Sc4Bi3Se (Cmmm); PBEsol + spin-orbit coupling; EPC constant λ 0.30; partial λ of the lowest three phonon branches relative to λ_tot 13 %; Tc 0.00 K; anisotropic Tc 0.00 K; electronic heat capacity coefficient renormalised by electron-phonon coupling 10 mJ/(K² mol of formula units); N(EF) for both spins 0.41 per eV per atom
PtAuAl4 (P4/mmm); r²SCAN; EPC constant λ 0.39; partial λ of the lowest three phonon branches relative to λ_tot 34 %; Tc 0.24 K; anisotropic Tc 0.24 K; McMillan superconducting critical temperature 0.32 K; Allen–Dynes Tc 0.32 K